Calculated properties

Hf₄Co₇Si₆ [Im3̄m, no. 229] by r2SCAN → shear modulus 131 GPa, Young's modulus 323 GPa, Poisson ratio 0.23, density 9.63 g/cm³, hydrostatic bulk modulus 200 GPa, universal anisotropy index 0.21
Sc₈ZrN₆ [C2/m, no. 12] by r2SCAN → shear modulus 103 GPa, Young's modulus 250 GPa
Sr₂NiPt₄Si₃ [P4̄m2, no. 115] by r2SCAN → shear modulus 35.9 GPa, Young's modulus 98.6 GPa, Poisson ratio 0.37, density 10 g/cm³, hydrostatic bulk modulus 129 GPa, universal anisotropy index 1.3
double perovskite strontium nickel molybdate [I4/m, no. 87] by r2SCAN+U → shear modulus 60.6 GPa, Young's modulus 160 GPa, Poisson ratio 0.32, density 5.80 g/cm³, hydrostatic bulk modulus 152 GPa, universal anisotropy index 0.23
Ba2GaRuO6 [Fm-3m] by r2SCAN → shear modulus 91.8 GPa, Young's modulus 233 GPa, Poisson ratio 0.27, density 7.07 g/cm³, hydrostatic bulk modulus 168 GPa, universal anisotropy index 0.41
Ti₂NbN₃ [Immm, no. 71] by r2SCAN → shear modulus 184 GPa, Young's modulus 460 GPa, Poisson ratio 0.25, density 6.44 g/cm³, hydrostatic bulk modulus 306 GPa, universal anisotropy index 0.38
CaB₂C₆ [Cmmm, no. 65] by r2SCAN+rVV10 → shear modulus 84 GPa, Young's modulus 211 GPa
C14 YOs2 [P63/mmc] by r2SCAN → shear modulus 50.3 GPa, Young's modulus 140 GPa, Poisson ratio 0.40, density 14.5 g/cm³, hydrostatic bulk modulus 224 GPa, universal anisotropy index 0.09
Ti₈ON₇ [Fm3̄m, no. 225] by r2SCAN → shear modulus 186 GPa, Young's modulus 458 GPa, Poisson ratio 0.23, density 5.41 g/cm³, hydrostatic bulk modulus 284 GPa, universal anisotropy index 0.10
Hf2TaC3 [P-3m1] by r2SCAN → shear modulus 217 GPa, Young's modulus 516 GPa
SnSbSe₃ [R3m, no. 160] by r2SCAN+rVV10 → shear modulus 12 GPa, Young's modulus 33 GPa
Be6B2S [Immm] by r2SCAN → shear modulus 131 GPa, Young's modulus 292 GPa
CaSn₂O₅ [P1̄, no. 2] by r2SCAN → shear modulus 56.2 GPa, Young's modulus 150 GPa, Poisson ratio 0.33, density 5.66 g/cm³, hydrostatic bulk modulus 146 GPa, universal anisotropy index 0.76
beryllium selenate (BeSeO₄) [C222₁, no. 20] by r2SCAN+rVV10 → shear modulus 37 GPa, Young's modulus 81 GPa
CsVPS5 [P-1] by r2SCAN+rVV10 → shear modulus 6.8 GPa, Young's modulus 17.3 GPa, Poisson ratio 0.27, density 3.03 g/cm³, hydrostatic bulk modulus 7.9 GPa, universal anisotropy index 12
ThNi [Pnma, no. 62] by r2SCAN → shear modulus 18.6 GPa, Young's modulus 52.0 GPa, Poisson ratio 0.40, density 11.3 g/cm³, hydrostatic bulk modulus 82.3 GPa, universal anisotropy index 0.75
ZnTaNbO₆ [P2₁2₁2, no. 18] by r2SCAN → shear modulus 70.9 GPa, Young's modulus 186 GPa, Poisson ratio 0.31, density 7.06 g/cm³, hydrostatic bulk modulus 161 GPa, universal anisotropy index 0.15
Ta₂NbAl [P4/mmm, no. 123] by r2SCAN → shear modulus 75.9 GPa, Young's modulus 200 GPa, Poisson ratio 0.32, density 11.5 g/cm³, hydrostatic bulk modulus 181 GPa, universal anisotropy index 1.2
Zr8C3N4 [C2/m] by r2SCAN → shear modulus 157 GPa, Young's modulus 384 GPa, Poisson ratio 0.22, density 6.82 g/cm³, hydrostatic bulk modulus 227 GPa, universal anisotropy index 0.02
C₁₄H₁₈O₃ [P1, no. 1] by r2SCAN+rVV10 → shear modulus 5.8 GPa, Young's modulus 14.7 GPa, Poisson ratio 0.27, density 1.33 g/cm³, hydrostatic bulk modulus 10.2 GPa, universal anisotropy index 1.5
C₂₂H₁₈CuN₂O₁₈Yb₂ [P1̄, no. 2] by r2SCAN+rVV10 → shear modulus 10.5 GPa, Young's modulus 27.0 GPa, Poisson ratio 0.29, density 2.68 g/cm³, hydrostatic bulk modulus 19.7 GPa, universal anisotropy index 3.0
ScTa5C5 [C2/m] by r2SCAN → shear modulus 178 GPa, Young's modulus 440 GPa, Poisson ratio 0.24, density 12.6 g/cm³, hydrostatic bulk modulus 278 GPa, universal anisotropy index 0.14
VPd [P4/mmm, no. 123] by r2SCAN → shear modulus 73 GPa, Young's modulus 187 GPa
CoNi₂B₂ [C2/m, no. 12] by r2SCAN → shear modulus 115.5 GPa, Young's modulus 302 GPa